Calculated properties

DFT (r2SCAN) gives ZnMn$_{4}$S$_{5}$ in I$\bar{4}$m2, No. 119 a largest atomic moment of 4.12 μB, a magnetisation of 0.00 T and a lead of parallel spins over the best other order of -180 meV per magnetic atom.
DFT (r2SCAN) gives ordered Rb$_{0.25}$Na$_{0.5}$Li$_{0.25}$F in Cmcm, No. 63 a theoretical least direct gap of 7.18 eV.